We ran DFT (r2SCAN) on LaSc2Zn9 (R-3m) and found that its reflectance (450 nm) is 51 %, its reflectance (550 nm) is 54 %, its reflectance (633 nm) is 58 % and its reflectance (650 nm) is 59 %.